First-principles data

compound  space group  theory  result
LaPdBi  P63mc  r²SCAN+rVV10  interband ε2 at 0.5 eV 11; interband ε2 at 0.75 eV 6.8; interband ε2 at 1 eV 6.3; interband ε2 at 1.25 eV 10; interband ε2 at 1.5 eV 15; interband ε2 at 2 eV 30
tetragonal Pd4Pt  I4/m  r2SCAN  interband ε2 at 0.5 eV 103; interband ε2 at 0.75 eV 59; interband ε2 at 1 eV 45; interband ε2 at 1.25 eV 36; interband ε2 at 1.5 eV 31; interband ε2 at 2 eV 18
tetragonal SmRh4B4  P4_2/nmc  r2SCAN  interband ε2 at 0.5 eV 50; interband ε2 at 0.75 eV 38; interband ε2 at 1 eV 26; interband ε2 at 1.25 eV 30; interband ε2 at 1.5 eV 28; interband ε2 at 2 eV 19
monoclinic ordered TiSe1.5S0.5  Pm  r²SCAN+rVV10  interband ε2 at 0.5 eV 5.2; interband ε2 at 0.75 eV 11; interband ε2 at 1 eV 12; interband ε2 at 1.25 eV 15; interband ε2 at 1.5 eV 23; interband ε2 at 2 eV 11
orthorhombic BiIn3Te4  Immm  r²SCAN+rVV10  interband ε2 at 3 eV 15; interband ε2 at 5 eV 4.7
orthorhombic Ca6Au5As  Immm  r2SCAN  interband ε2 at 0.5 eV 62; interband ε2 at 0.75 eV 31; interband ε2 at 1 eV 18; interband ε2 at 1.25 eV 18; interband ε2 at 1.5 eV 16; interband ε2 at 2 eV 11
Ba3Zn2Bi2Sb2  C2/m  r²SCAN+rVV10  interband ε2 at 0.5 eV 1.6; interband ε2 at 0.75 eV 2.6; interband ε2 at 1 eV 3.6; interband ε2 at 1.25 eV 3.1; interband ε2 at 1.5 eV 4.6; interband ε2 at 2 eV 13
orthorhombic BaCuMg2Se4  Cmcm  r2SCAN  interband ε2 at 0.5 eV 20; interband ε2 at 0.75 eV 5.1; interband ε2 at 1 eV 2.9; interband ε2 at 1.25 eV 1.4; interband ε2 at 1.5 eV 1.2; interband ε2 at 2 eV 1.5
monoclinic La2RhTe  P2_1/m  r²SCAN+rVV10  interband ε2 at 0.5 eV 14; interband ε2 at 0.75 eV 12; interband ε2 at 1 eV 6.3; interband ε2 at 1.25 eV 7.1; interband ε2 at 1.5 eV 8.8; interband ε2 at 2 eV 11
hexagonal MgPdPt  P6_3/mmc  r2SCAN  interband ε2 at 0.5 eV 66; interband ε2 at 0.75 eV 46; interband ε2 at 1 eV 38; interband ε2 at 1.25 eV 26; interband ε2 at 1.5 eV 19; interband ε2 at 2 eV 19
rhombohedral W7Cr  R-3m  r2SCAN  interband ε2 at 0.5 eV 36; interband ε2 at 0.75 eV 31; interband ε2 at 1 eV 23; interband ε2 at 1.25 eV 22; interband ε2 at 1.5 eV 26; interband ε2 at 2 eV 28
NiPdF2  R-3m  r²SCAN+U+rVV10  interband ε2 at 3 eV 2.3; interband ε2 at 5 eV 0.98